At the r2SCAN level, TlAgSnF₆ (P312, no. 149) shows an average volume per atom of 19.2 Å³ per atom.
At the r2SCAN level, Hf₄MnGa (P4/mcc, no. 124) shows an average volume per atom of 19.3 Å³ per atom.
According to r2SCAN+rVV10, CsTlTiTe₃ (C2/c, no. 15) has an average volume per atom of 37.8 Å³ per atom.
At the PBEsol level, Ag₇AuCd₂Sb (Cm, no. 8) shows an average volume per atom of 17.9 Å³ per atom.